DFT results

tetragonal MoOCl3 (P-421m, No. 113)
functional: r²SCAN+rVV10
unit-cell volume: 433.8 Å³
number of atoms in the cell: 20